Formula  Space group  Case  Theory  Remark  Result
β-ZnP$_2$  P2$_1$/c  Zn vacancy, lattice site 4e (0.08, 0.25, 0.39), growth environment where the defect forms most readily  r2SCAN with HSE06 band edges  further charges may be stable  defect formation energy ΔH$_D$,q (q = 0, E$_F$ = E$_V$) 1.95 eV; defect formation energy ΔH$_D$,q (q = -1, E$_F$ = E$_V$) 2.21 eV; defect formation energy ΔH$_D$,q (q = -2, E$_F$ = E$_V$) 3.01 eV
cubic Mg$_3$P$_2$  -  O atom occupying a P lattice site, position 24d, fractional coordinates 0.27, 0, 0.25, growth limit with the lowest E$_{form}$ for this defect  r2SCAN with HSE06 band edges  -  defect formation energy ΔH$_D$,q (q = +1, E$_F$ = E$_V$) 0.55 eV; defect formation energy ΔH$_D$,q (q = 0, E$_F$ = E$_V$) 2.54 eV; defect formation energy ΔH$_D$,q (q = -1, E$_F$ = E$_V$) 4.78 eV
orthorhombic Y$_2$W$_3$O$_{12}$  Pbcn  native O interstitial, at the allowed chemical potentials that minimize its formation energy  r2SCAN with HSE06 band edges  -  defect formation energy ΔH$_D$,q (q = +2, E$_F$ = E$_V$) 1.24 eV; defect formation energy ΔH$_D$,q (q = +1, E$_F$ = E$_V$) 1.14 eV; defect formation energy ΔH$_D$,q (q = 0, E$_F$ = E$_V$) 2.15 eV; defect formation energy ΔH$_D$,q (q = -1, E$_F$ = E$_V$) 5.58 eV; defect formation energy ΔH$_D$,q (q = -2, E$_F$ = E$_V$) 9.46 eV
hexagonal La$_3$CuSiSe$_7$  P6$_3$  P atom occupying a Si lattice site, at the allowed chemical potentials that minimize its formation energy  r2SCAN+rVV10 with HSE06 band edges  further charges may be stable  defect formation energy ΔH$_D$,q (q = +1, E$_F$ = E$_V$) -0.72 eV; defect formation energy ΔH$_D$,q (q = -1, E$_F$ = E$_V$) 2.30 eV; defect formation energy ΔH$_D$,q (q = -2, E$_F$ = E$_V$) 4.62 eV; defect formation energy ΔH$_D$,q (q = -3, E$_F$ = E$_V$) 7.13 eV
SnB2O3F2  P31m  S on F's site, in the growth that favours it most  r2SCAN+rVV10 with HSE06 band edges  further charges may be stable  defect formation energy ΔH$_D$,q (q = 0, E$_F$ = E$_V$) 2.36 eV; defect formation energy ΔH$_D$,q (q = -1, E$_F$ = E$_V$) 4.54 eV
double perovskite Sr$_2$DyNbO$_6$  -  F atom occupying an O lattice site, lattice site 4e (0.18, 0.02, 0.27), growth environment where the defect forms most readily  r2SCAN with HSE06 band edges  further charges may be stable  defect formation energy ΔH$_D$,q (q = +1, E$_F$ = E$_V$) -3.30 eV; defect formation energy ΔH$_D$,q (q = 0, E$_F$ = E$_V$) 0.92 eV
4H-SiC  P6$_3$mc  interstitial Ar, at the allowed chemical potentials that minimize its formation energy  r2SCAN with HSE06 band edges  -  defect formation energy ΔH$_D$,q (q = +2, E$_F$ = E$_V$) 11.64 eV; defect formation energy ΔH$_D$,q (q = +1, E$_F$ = E$_V$) 13.06 eV; defect formation energy ΔH$_D$,q (q = 0, E$_F$ = E$_V$) 14.95 eV
2H-SnS$_2$  P$\bar{3}$m1  Ga atom occupying a Sn lattice site, at the allowed chemical potentials that minimize its formation energy  r2SCAN+rVV10 with HSE06 band edges  -  defect formation energy ΔH$_D$,q (q = +3, E$_F$ = E$_V$) -1.12 eV; defect formation energy ΔH$_D$,q (q = +2, E$_F$ = E$_V$) -0.51 eV; defect formation energy ΔH$_D$,q (q = -1, E$_F$ = E$_V$) 2.14 eV